Simulation summary

Ti₂GeSi in P2₁/m, #11
functional: HSE06
theoretical bandgap energy: 0.00 eV

CuAu-ordered GaInSb₂
functional: r²SCAN+rVV10
remark: without spin-orbit coupling
theoretical bandgap energy: 0.06 eV
lab value: Ga0.5In0.5Sb (alloy, F-43m): band gap = 0.34 eV

C₁₂H₂AgBr₂N₄ in P1̄, #2
functional: HSE06
theoretical bandgap energy: 0.55 eV

VNi₃Te₂Se₂ in Cmm2, #35
functional: r²SCAN
theoretical bandgap energy: 0.00 eV

Bi₂PtHf₆ in P6̄2m, #189
functional: r²SCAN
theoretical bandgap energy: 0.00 eV

NiBaO₃ in P6₃mc, #186, +0.8% uniaxial strain along [1-100]
functional: HSE06
theoretical bandgap energy: 3.17 eV

α-PbO2-type CaCl₂
functional: HSE06
theoretical bandgap energy: 7.17 eV
lab value: CaCl2 (Pnnm): band gap = 10.5 eV (single crystal, XPS and quantum yield)

Be₂Pr₂SiO₇ melilite
functional: HSE06
remark: 4f levels left out
theoretical bandgap energy: 6.60 eV